tetragonal FePd$_2$Zn in P4/mmm, tetragonal / SevenNet-l3i5 (machine-learned potential) / cell volume V: 56.97 Å³ / number of formula units Z: 1
tetragonal NaAg$_4$Ga$_2$ in I4/mmm, tetragonal / DFT-r2SCAN / cell volume V: 254.5 Å³ / number of formula units Z: 2
double perovskite Ba$_2$ZnOsO$_6$ / DFT-PBE / cell volume V: 547.4 Å³ / number of atoms in the cell: 40
monoclinic Sr$_2$P$_2$O$_2$Se$_3$ in C2/m, monoclinic / DFT-r2SCAN / cell volume V (18 atoms): 388.0 Å³
V in Im-3m / DFT-r2SCAN / cell volume V: 26.58 Å³ / number of atoms in the cell: 2 / volume per atom: 13.29 Å³
monoclinic ZrTi$_5$N$_6$ in C2/m, monoclinic / DFT-r2SCAN / cell volume V: 238.8 Å³ / number of formula units Z: 2
YCoGa4 in Cmcm / DFT-r2SCAN / cell volume V (Z = 4): 401.3 Å³
monoclinic Nb$_2$Ti$_3$Si$_4$ in P2$_1$/c, monoclinic / PET-OMAD-S (machine-learned potential) / cell volume V (Z = 2): 267.5 Å³
cubic VIrSi in F$\bar{4}$3m, cubic / DFT-PBEsol / cell volume V (Z = 4): 184.4 Å³
rhombohedral Y$_3$Th$_3$H$_8$F$_{13}$ in R3m, rhombohedral / DFT-r2SCAN / cell volume V (hexagonal axes, Z = 3): 1186 Å³
orthorhombic Y$_4$BiSe$_2$ in Cmcm, orthorhombic / DFT-r2SCAN / cell volume V: 761.6 Å³ / number of formula units Z: 4
tetragonal Ag$_{12}$Bi$_3$Sn in P4/mmm, tetragonal / PET-OMat-S (machine-learned potential) / cell volume V: 328.4 Å³ / number of atoms in the cell: 16 / volume per atom: 20.53 Å³
hexagonal Ca$_5$Ir$_3$O$_{12}$ in P$\bar{6}$2m, hexagonal / DFT-r2SCAN / cell volume V (20 atoms): 244.8 Å³
orthorhombic ScCoZn in Imma, orthorhombic / DFT-r2SCAN / cell volume V (Z = 4): 175.3 Å³
In3AlSb4 in P-43m / DFT-HSE06 / cell volume V (8 atoms): 267.9 Å³ / volume per atom: 33.49 Å³
cadmium thiochromite thiospinel / HSEsol / cell volume V: 1054 Å³ / number of formula units Z: 8 / volume per atom: 18.82 Å³
trigonal CsBiMgTeO$_6$ in P312, trigonal / r²SCAN+rVV10 / cell volume V: 192.3 Å³ / number of formula units Z: 1
Cu3O4 in C2/m / r²SCAN+rVV10 / cell volume V: 142.4 Å³ / number of formula units Z: 2 / volume per atom: 10.17 Å³
rhombohedral Nb$_2$Ni$_3$Co in R$\bar{3}$m, rhombohedral / DFT-HSE06 / cell volume V (hexagonal axes, 18 atoms): 225.9 Å³
tetragonal YPt$_2$Si$_2$ in P4/nmm, tetragonal / DFT-r2SCAN / cell volume V (10 atoms): 171.5 Å³
monoclinic InGa$_3$Al$_4$N$_2$P$_6$ in Cm, monoclinic / DFT-r2SCAN / cell volume V: 600.2 Å³ / number of formula units Z: 2 / volume per atom: 18.76 Å³
monoclinic BiAsO$_4$ (bismuth orthoarsenate) in P2$_1$/m, monoclinic / r²SCAN+D4 / cell volume V: 174.6 Å³ / number of formula units Z: 2 / volume per atom: 14.55 Å³
orthorhombic Gd$_2$ReC$_2$ in Pnma, orthorhombic / DFT-r2SCAN / cell volume V: 341.0 Å³ / number of formula units Z: 4 / volume per atom: 17.05 Å³
trigonal GaSc$_3$N$_3$As in P3m1, trigonal / WC / cell volume V: 128.1 Å³ / number of formula units Z: 1